First-principles data

When Ru3Pt (P-3m1) is calculated with r2SCAN meta-GGA, the cell volume is 223.5 Å³ and the number of formula units Z is 4.
We ran DFT (PBEsol) on Cr3W2 (C2/m) and found that its conventional cell volume is 262.3 Å³ and its number of atoms in the cell is 20.
We ran r2SCAN meta-GGA on Be2Cd2Se3Te (C2) and found that its conventional cell volume is 378.4 Å³ and its number of atoms in the cell is 16.
When alpha-PbO (P4/nmm) is calculated with r²SCAN+rVV10, the unit cell volume (4 atoms) is 79.49 Å³.
We ran r2SCAN meta-GGA on VMn2 (Fd-3m) and found that its unit cell volume is 279.3 Å³, its number of formula units Z is 8 and its volume per atom is 11.64 Å³.
We ran r2SCAN meta-GGA on Ca10Sc2N7 (P-3m1) and found that its unit cell volume (19 atoms) is 390.4 Å³.
We ran DFT-LDA on Ru5Ge (P-3m1) and found that its cell volume is 80.83 Å³, its number of formula units Z is 1 and its volume per atom is 13.47 Å³.
When CdHg2S3 (Imm2) is calculated with MACE-MPA-0 (machine-learned potential), the volume of the unit cell (Z = 2) is 322.2 Å³.
When InGa2AlSb3As (Cm) is calculated with DFT-LDA, the unit cell volume (16 atoms) is 442.9 Å³.
We ran r²SCAN+rVV10 on Cs3In2Cl9 (R-3c) and found that its unit-cell volume (hexagonal axes) is 2491 Å³ and its number of formula units Z is 6.
We ran r²SCAN+U on MnTi5Sb2O16 (Pmmm) and found that its unit-cell volume is 261.1 Å³ and its number of atoms in the cell is 24.
When GeSiAsH (Pnma) is calculated with r²SCAN+D4, the unit-cell volume is 313.0 Å³ and the number of atoms in the cell is 16.
When Mg2ZrS2O2 (Cm) is calculated with DFT (PBEsol), the cell volume (Z = 2) is 243.9 Å³.
We ran r²SCAN+rVV10 on K5In2SbTe4S4 (P-42m) and found that its cell volume (16 atoms) is 504.8 Å³.
We ran PET-OMAD-S (machine-learned potential) on Hf2ZrMoSi4 (Pmmm) and found that its volume of the conventional unit cell is 131.6 Å³ and its number of atoms in the cell is 8.
We ran DFT (PBEsol) on Li2HfO3 (C2/c) and found that its unit cell volume is 234.7 Å³ and its number of atoms in the cell is 24.